Computed values

We ran r²SCAN on melt-quenched amorphous Si₀.₃₆Al₀.₃₄Sc₀.₂₃Mg₀.₀₇O₁.₃₄N₀.₂ (remark: a learned potential made the glass) and found that its formation energy per atom (ΔE_f) is -2.890 eV atom⁻¹.

We ran r²SCAN on melt-quenched amorphous SiO₂-La₂O₃-Ta₂O₅-TiO₂ (20.3 mol% La₂O₃, 14.9 mol% Ta₂O₅ and 12.2 mol% TiO₂, balance SiO₂) (remark: a learned potential made the glass) and found that its formation energy per atom (ΔE_f) is -3.201 eV atom⁻¹.